r²SCAN+rVV10 predicts that As₂Te (space group P3̄m1, trigonal) has a mean Bader basin volume (As) of 22.2 Å³ and a mean Bader basin volume (Te) of 30.4 Å³.
r²SCAN+rVV10 gives HgC₄N₂H₄Cl₂ (space group Imma, orthorhombic) an electrons per atom (filled shells, H 1s) of 0.7, a band centre from the valence band top (filled shells, H 1s) of -6.16 eV, an electrons per atom (filled shells, Cl 3p) of 5.7 and a band centre from the valence band top (filled shells, Cl 3p) of -1.43 eV.
r²SCAN predicts that the (11-1) surface of Cu2Ga2TeS3 (space group C2) (ending in Cu over 2 S, from the bulk band edges) has a surface ionization energy of 5.18 eV.
r²SCAN + SOC gives Sc₆CrBi₂ (space group P6̄2m, hexagonal) a spin magnetisation of 0.05 T.